| Formula | Symmetry | Functional | DOS at the Fermi level (SOC included) [per eV per atom] |
|---|---|---|---|
| Sc-Pd-Pt-Ag compound Sc4PdPt2Ag | R-3m, #166 | DFT-r2SCAN | 0.59 |